Simulation summary

compound & symmetry & system & functional & remark & formation enthalpy [eV/atom] & experimental value \\
\hline
cubic OsSe2 & Pa-3, No. 205 & - & revPBE & - & -0.08 & formation enthalpy = -120.1 kJ/mol, or -0.4149 eV/atom (cubic, 298 K) \\
cubic GeHgSr2 & Fm-3m, No. 225 & - & r2SCAN & - & -0.65 & - \\
Ag5In & Amm2 & - & r2SCAN & - & -0.02 & - \\
HfZr5N5 & C2/m & - & r2SCAN & - & -1.85 & - \\
tetragonal CrMoTa6 & I4/mmm, No. 139 & - & r2SCAN & - & -0.01 & - \\
CaMg3In2 & C2/m & - & r2SCAN & - & -0.26 & - \\
trigonal Cu2InSn & P-3m1, No. 164 & ordered, space group P-3m1, 25% unlike pairs & HSE06 & doubtful: it includes the strain energy of another functional's geometry & 0.00 & - \\
Sr2Cu3O4Cl2 & I4/mmm & - & r2SCAN & - & -1.77 & - \\